DFT results

compound & space group & method & volume [Å³ per atom] \\
\hline
VAsO4 & I41md & r2SCAN & 9.8 \\